Calculations on AlBa$_2$BiO$_6$ in Fm-3m with hybrid DFT (HSE06) (remark: doubtful: it includes the strain energy of another functional's geometry) yield a formation energy of -2.24 eV/atom.

Calculations on Co on Ta's site in Ta3N5 in Cmcm (site 4c at 0 0.2 0.25) with r2SCAN with HSE06 band edges (remark: further charges may be stable) yield a number of unpaired electrons per defect of charge +3 of 1, a number of unpaired electrons per defect of charge +2 of 0.00, a number of unpaired electrons per defect of charge -2 of 2 and a number of unpaired electrons per defect of charge -3 of 3.

Calculations on positive charge carriers (holes) in AuGeTb in P6$_3$mc with hybrid DFT (HSE06) yield a thermoelectric power at 600 K and a carrier density of 1e+18 cm⁻³ of -26 μV K⁻¹, a thermoelectric power at 600 K and a carrier density of 1e+19 cm⁻³ of -25 μV K⁻¹ and a thermoelectric power at 600 K and a carrier density of 1e+20 cm⁻³ of -9 μV K⁻¹.

With DFT (r2SCAN), we obtain for As$_2$CaO$_6$ in P-31m a theoretical minimum direct energy gap of 4.80 eV.

Calculations on Cl$_3$NNd$_2$ in Pbcn with DFT (r2SCAN) yield a density of states effective mass for electrons of 0.98 m_e, an effective density of states in the conduction band at 300 K of 2.4e+19 per cm³, a gap to the next-higher conduction band of 0.13 eV, a hole effective mass of 2.9 m_e, a hole DOS mass m$_{dh}$ of 4.5 m_e and an effective density of states in the valence band at 300 K of 2.4e+20 per cm³.

With DFT (r2SCAN), we obtain for CaGe$_2$Zn$_4$ in P2/m a Ca-site V$_{zz}$ of 0.91 ×10²¹ V/m², an asymmetry parameter η of the Ca EFG tensor of 0.06, a Ca quadrupolar coupling constant C$_Q$ (absolute value) of 0.895 MHz, a highest nuclear quadrupole resonance frequency of calcium of 0.192 MHz, a Ge-site V$_{zz}$ of 9.66 ×10²¹ V/m² and an asymmetry parameter η of the Ge EFG tensor of 0.07.

Calculations on Tl4UO2(PO4)2 in P42/nmc with DFT (r2SCAN) yield a Tl 6s electron count per atom (filled states) of 1.8, an occupied Tl 6s band center relative to the valence band maximum of -2.76 eV, a Tl 6p electron count per atom (filled states) of 0.5, an occupied Tl 6p band center relative to the valence band maximum of -3.26 eV, a U 6d electron count per atom (filled states) of 1.7 and an occupied U 6d band center relative to the valence band maximum of -4.00 eV.

Calculations on C$_5$H$_8$F$_4$N$_2$O in C2/c with r2SCAN+rVV10 yield a theoretical band-gap energy of 4.83 eV.

With r2SCAN+SOC, we obtain for Sb$_{Cu}$ in chalcopyrite copper gallium telluride (site fraction 1/8) (remark: doubtful: it includes the strain energy of another functional's geometry) an energy of substitution of 3.32 eV.

With hybrid DFT (HSE06), we obtain for a (001)-oriented Mo$_2$Ta$_3$W$_2$ surface in P-1 (slab thickness = 11.9 Å) a vacuum work function of 4.41 eV.

With OFR2, we obtain for B$_2$GaIr$_5$Mg$_2$ in P4/mbm a density of states within about 0.4 eV of the Fermi energy of 0.291 states/eV per atom.

Calculations on HfNiPtCu in I-4m2 with DFT (r2SCAN) yield a stiffness coefficient c$_{11}$ of 245 GPa, a stiffness coefficient c$_{12}$ of 176 GPa, a stiffness coefficient c$_{13}$ of 162 GPa, a stiffness coefficient c$_{33}$ of 302 GPa, a stiffness coefficient c$_{44}$ of 94.4 GPa and a stiffness coefficient c$_{66}$ of 115 GPa.

With LDA (VWN), we obtain for CsPbSb in P6$_3$mc an average electron effective mass of 0.25 m_e.

Calculations on chlorine interstitial at the TiGe$_2$(010)/Ge(001) interface (1.24×10¹⁴/cm²) with DFT (r2SCAN) (remark: another sort of site lies lower; the Fermi level reaches a band edge; an idealized interface; this method failed its lab check) yield an electron injection barrier at the contact of 0.30 eV and a Schottky barrier height to p-type material, φ$_{Bp}$ of 0.05 eV.

With DFT (r2SCAN), we obtain for Al$_2$Ni$_2$Si in P-3m1 a L* of 73, a CIELAB a* of 0.00, a b* (CIELAB color) of 1 and a CIELAB chroma C* of 1.

Calculations on TiAuAl2 in P4/mmm with DFT (PBEsol) yield a density of states within about 0.2 eV of the Fermi energy of 0.470 states/eV per atom, a Fermi velocity averaged over the Fermi surface of 4.959 10⁵ m/s, a modulus of rigidity (Hill average) of 72.64 GPa, a modulus of elasticity (Hill average) of 185.0 GPa, an elastic constant C$_{11}$ of 222.5 GPa and an elastic constant C$_{12}$ of 100.4 GPa.

Calculations on conduction electrons in Ge$_2$PtSe$_2$Te$_2$ in C2/m with HSE06 + spin-orbit coupling yield a peak τ-scaled power factor σS²/τ at 300 K of 11 ×10¹⁰ W/(m K² s), a peak τ-scaled power factor σS²/τ at 600 K of 36 ×10¹⁰ W/(m K² s) and a peak τ-scaled power factor σS²/τ at 900 K of 59 ×10¹⁰ W/(m K² s).

With r2SCAN+U, we obtain for CaLaMnNbO$_6$ in Pc a theoretical band-gap energy of 2.43 eV.

Calculations on the monoclinic Cu$_2$GeSe$_3$(010)/cubic Si(100) interface, coincidence cell 2 with r2SCAN+rVV10 with HSE06 band edges yield a valence-band edge of Cu$_2$GeSe$_3$ above that of Si of 0.160 eV and a conduction-band edge of Cu$_2$GeSe$_3$ above that of Si of -0.473 eV.

With DFT (r2SCAN), we obtain for GaNi$_8$Si$_{15}$ in F-43m a mass per unit volume of 5.09 g cm⁻³, an energy above the convex hull of competing phases of -6 meV atom⁻¹, a cohesive energy of 4.95 eV/atom and a N(E$_F$) of 0.23 per eV per atom.

With DFT (r2SCAN), we obtain for Na$_2$PaS$_6$Ti$_2$ in C2/m a density of states at the Fermi energy of 0.22 per eV per atom.

Calculations on Ti3Ru4Pt in Pmmm with WC yield a density of states within about 0.2 eV of the Fermi energy of 0.649 states/eV per atom.

With DFT (r2SCAN), we obtain for Ag$_2$LaSi$_2$ in I4/mmm an interband ε$_2$ at 0.5 eV of 4.8, an interband ε$_2$ at 0.75 eV of 30, an interband ε$_2$ at 1 eV of 31, an interband ε$_2$ at 1.25 eV of 22, an interband ε$_2$ at 1.5 eV of 15 and an interband ε$_2$ at 2 eV of 14.

With hybrid DFT (HSE06), we obtain for CoFeMg$_{14}$O$_{16}$ in P4/mmm a theoretical band-gap energy of 3.30 eV.